Task: estimate the r²SCAN+U+rVV10 result for K6NiBr8 (space group Fm-3m).
Answer: total magnetic moment per atom 0.13 μB per atom

Task: estimate the r²SCANh result for NaSr4SnSe4 (space group I-4).
Answer: total magnetic moment per atom 0.00 μB per atom